First-principles data

| Crystal | Symmetry | Functional | Result |
|---|---|---|---|
| Na3Co(CO3)(PO4) | P21/m | r2SCAN+U | volume of the conventional unit cell 299.5 Å³; number of formula units Z 2 |
| NbFeAs | F-43m | PET-OMAD-S (machine-learned potential) | cell volume 180.2 Å³; number of atoms in the cell 12 |
| BaPtAl | Pnma | DFT (r2SCAN) | volume of the unit cell 326.9 Å³; number of atoms in the cell 12 |
| Al₄PSb₃ | P4̄m2 | DFT-PBEsol | unit-cell volume 214.9 Å³; number of formula units Z 1 |